First-principles data

TaRuP [Pnma]
functional: r2SCAN meta-GGA
unscreened Drude plasma energy: 2.07 eV
lowest unscreened intraband plasma energy over electric-field directions: 1.62 eV
solar absorptance of an opaque sample: 44 %
light transmittance τ_v of a 10 nm layer: 15 %
mean interband ε″ (800–2500 nm): 29

KYS2 (potassium yttrium sulfide) [R-3m, No. 166], CB electrons
functional: HSE06 + SOC
Seebeck coefficient (1e+18 cm⁻³ doping, 900 K): -682 μV/K
Seebeck coefficient (1e+19 cm⁻³ doping, 900 K): -484 μV/K
Seebeck coefficient (1e+20 cm⁻³ doping, 900 K): -289 μV/K
Seebeck coefficient (1e+21 cm⁻³ doping, 900 K): -119 μV/K

La6Bi3As2Te [C2/m, No. 12]
functional: r2SCAN+rVV10
number of electrons in occupied 5d states per La atom: 2.0
number of electrons in occupied 4f states per La atom: 0.2
band center ε_4f − E_F of occupied La states: -1.78 eV
number of electrons in occupied 6s states per Bi atom: 1.6
band center ε_6s − E_F of occupied Bi states: -10.54 eV
number of electrons in occupied 6p states per Bi atom: 3.7

LaCuTeS [P21/c, No. 14]
functional: HSE06 + SOC
600 K intrinsic carrier concentration: 6.2e+15 cm^-3
900 K intrinsic carrier concentration: 2.2e+17 cm^-3

Ag2AlBSe4 [I-4, No. 82]
functional: r2SCAN meta-GGA
orientation-averaged linear expansion coefficient α(300 K): 7.7 ppm/K
fully quasi-harmonic thermal expansion coefficient at 300 K: 8.0 ppm/K
Gruneisen constant at 300 K: 0.91
isochoric temperature derivative of pressure at 300 K: 1.5 MPa/K
volumetric expansion from zero-point vibrations relative to the static lattice: 0.50 % of volume
300 K volume: 22.05 Å³/atom

O75W25 glass, F_i defect, mean over sites
functional: r2SCAN meta-GGA
remark: the same calculation in HSE06 failed its lab check; a learned potential made the glass
(0/-1) level relative to the valence band maximum: 0.27 eV

AlInAsBi [Pmm2]
functional: r2SCAN meta-GGA
min. optical phonon freq. at Γ (imag. as negative): 48.27 cm^-1

intermetallic Pd2Pt3Ni2 [I4mm, No. 107], on the lattice of Co2Pt3Ni2
functional: HISS
density of states within about 0.2 eV of the Fermi energy: 0.471 states/eV per atom
spin polarisation of the electronic states near the Fermi level: -53.80 %
largest local spin magnetic moment μ_spin: 0.999 Bohr magnetons